Simulation summary

Formula; Symmetry; Method; Result
triclinic ordered GeSe0.25S0.75; P-1; r2SCAN+D4; "conventional cell volume 351.4 Å³; number of atoms in the cell 16"
monoclinic Sc3SiTe2; C2/m; r2SCAN+rVV10; "unit cell volume 567.6 Å³; number of formula units Z 4"
monoclinic CuNiS4; P2/m; PBE; "unit cell volume (6 atoms) 95.52 Å³; volume per atom 15.92 Å³"
tetragonal K2CaCl4; I4/mmm; HSE06; "cell volume V (Z = 2) 457.3 Å³; volume per atom 32.66 Å³"
trigonal AlSiTe3; P-31m; r2SCAN+rVV10; "volume of the unit cell (10 atoms) 291.6 Å³; volume per atom 29.16 Å³"
tetragonal ZrTi4N4; I4/m; r2SCAN; "cell volume V 199.1 Å³; number of atoms in the cell 18"
rhombohedral KHf4N5; R-3m; r2SCAN+rVV10; unit cell volume (hexagonal axes, Z = 3) 384.3 Å³
orthorhombic Zr6NO2; Pnnm; r2SCAN; "cell volume V 288.2 Å³; number of formula units Z 2; volume per atom 16.01 Å³"
hexagonal RuSn; P6/mmm; r2SCAN; "cell volume (Z = 3) 118.4 Å³; volume per atom 19.74 Å³"
TaRhNiAu; I-4m2; MACE-MPA-0 (machine-learned potential); "conventional cell volume 119.5 Å³; number of atoms in the cell 8"
rhombohedral NiPtO3; R3c; r2SCAN+U; "cell volume V (hexagonal axes) 312.9 Å³; number of atoms in the cell 30"
rhombohedral Bi3S4; R-3m; r2SCAN+rVV10; "cell volume (hexagonal axes) 549.8 Å³; number of atoms in the cell 21"
tetragonal lutetium tantalate; I4_1/a; PBEsol; volume of the conventional unit cell (24 atoms) 281.6 Å³
Sr3FeNb2O9; P-3m1; MACE-MPA-0 (machine-learned potential); "unit cell volume (Z = 1) 203.2 Å³; volume per atom 13.55 Å³"
tetragonal ordered CaSe0.5Te0.5; P4/mmm; r2SCAN; conventional cell volume (4 atoms) 118.2 Å³
tetragonal Zr2TlGe2Te2; I4/mmm; r2SCAN; conventional cell volume (Z = 2) 340.2 Å³
monoclinic PdTh2O5; C2/m; r2SCAN; "cell volume (Z = 2) 228.5 Å³; volume per atom 14.28 Å³"
ZrMnPd6; P4/mmm; PBEsol; "unit-cell volume 120.0 Å³; number of atoms in the cell 8; volume per atom 15.00 Å³"
tetragonal AgAu2AsTe4; I-42m; r2SCAN; "volume of the conventional unit cell 495.0 Å³; number of atoms in the cell 16"
tetragonal Au3AsTe4; I-42m; r2SCAN; "volume of the unit cell 490.7 Å³; number of atoms in the cell 16; volume per atom 30.67 Å³"
tetragonal Cr6PdGa4; P4/mmm; r2SCAN; "unit cell volume 320.8 Å³; number of formula units Z 2; volume per atom 14.58 Å³"
hexagonal BeSc2P2S; P-6m2; PET-MAD-S 1.6+D3(BJ) (machine-learned potential); "conventional cell volume 125.9 Å³; number of atoms in the cell 6"
rhombohedral Pb4MgSe4Te; R3m; GFN1-xTB (tight binding); "unit cell volume (hexagonal axes, 30 atoms) 762.5 Å³; volume per atom 25.42 Å³"
orthorhombic BaSrHgP2; Cmc2_1; PBE0; "unit cell volume 567.5 Å³; number of formula units Z 4; volume per atom 28.38 Å³"